{"formula": "Al₂Ir₃Rh₃Ca₄", "sg": "#187", "xc": "r²SCAN", "unit cell volume (12 atoms) [Å³]": 212.6, "volume per atom [Å³]": 17.72}
{"formula": "Ga₇P₄Sb₃", "sg": "#160", "xc": "PBEsol", "unit cell volume (hexagonal axes, 42 atoms) [Å³]": 989.8}
{"formula": "Mo3GaB3", "sg": "Imm2", "xc": "SevenNet-0 (machine-learned potential)", "unit cell volume [Å³]": 162.2, "number of atoms in the cell": 14}
{"formula": "Co₂Cu₂Cl₆IBr", "sg": "#1", "xc": "PBEsol", "remark": "doubtful", "unit cell volume [Å³]": 314.3, "number of formula units Z": 1, "volume per atom [Å³]": 26.19}
{"formula": "Heusler Co₂MnGe", "xc": "r²SCAN", "unit cell volume (Z = 4) [Å³]": 183.8}
{"formula": "ErLi₃As₂", "sg": "#164", "xc": "r²SCAN", "unit cell volume [Å³]": 102.6, "number of atoms in the cell": 6}
{"formula": "ordered PbGe₀.₂₅Sn₀.₇₅", "sg": "#38", "xc": "HSE06", "volume of the conventional unit cell (16 atoms) [Å³]": 587.3}
{"formula": "C₁₀H₆F₂AuI₄N₂", "sg": "#2", "xc": "r²SCAN+D3(BJ)", "conventional cell volume (25 atoms) [Å³]": 426.7}
{"formula": "GaPtHfLi", "sg": "#216", "xc": "r²SCAN", "unit cell volume [Å³]": 245.4, "number of atoms in the cell": 16, "volume per atom [Å³]": 15.33}
{"formula": "Al₆As₂PSb₃", "sg": "#157", "xc": "PBE", "volume of the conventional unit cell (Z = 1) [Å³]": 316.3}
{"formula": "NbHfAgO₅", "sg": "#15", "xc": "MACE-MPA-0 (machine-learned potential)", "unit cell volume [Å³]": 518.1, "number of atoms in the cell": 32, "volume per atom [Å³]": 16.19}
{"formula": "rutile tungsten(IV) oxide", "sg": "#136", "xc": "PBEsol", "remark": "doubtful", "cell volume [Å³]": 65.69, "number of formula units Z": 2, "volume per atom [Å³]": 10.95}
{"formula": "MoZr₂Si₂", "sg": "#127", "xc": "r²SCAN", "unit cell volume (10 atoms) [Å³]": 171.2, "volume per atom [Å³]": 17.12}
{"formula": "Ta₅AuAsN₃", "sg": "#156", "xc": "r²SCAN", "unit cell volume [Å³]": 132.9, "number of formula units Z": 1, "volume per atom [Å³]": 13.29}
{"formula": "Zr2Cu2Zn", "sg": "P4/mbm", "xc": "PBEsol", "unit cell volume [Å³]": 164.9, "number of atoms in the cell": 10, "volume per atom [Å³]": 16.49}
{"formula": "InTi₃Mg₂", "sg": "#38", "xc": "PBEsol", "volume of the unit cell [Å³]": 224.5, "number of atoms in the cell": 12}
{"formula": "PtRhSb₂", "sg": "#187", "xc": "r²SCAN", "unit cell volume [Å³]": 159.7, "number of formula units Z": 2}
{"formula": "Ba₄SiGe₃N₈", "sg": "#81", "xc": "r²SCAN", "unit cell volume [Å³]": 247.3, "number of formula units Z": 1}
{"formula": "CuNi₂Ti₃", "sg": "#164", "xc": "PBEsol", "unit-cell volume (6 atoms) [Å³]": 80.43}
{"formula": "Zr₂HfC₃", "sg": "#164", "xc": "AM05", "conventional cell volume [Å³]": 75.10, "number of formula units Z": 1}
{"formula": "NpO3", "sg": "R-3c", "xc": "r²SCAN", "volume of the conventional unit cell (hexagonal axes, 24 atoms) [Å³]": 404.6, "volume per atom [Å³]": 16.86}
{"formula": "Ga₅InN₆", "sg": "#8", "xc": "GFN1-xTB (tight binding)", "unit cell volume [Å³]": 325.9, "number of atoms in the cell": 24}
{"formula": "B1 caesium fluoride", "xc": "PBEsol", "cell volume V (8 atoms) [Å³]": 211.5}
{"formula": "Al₅Ir", "sg": "#140", "xc": "PBEsol", "unit-cell volume [Å³]": 395.5, "number of atoms in the cell": 24}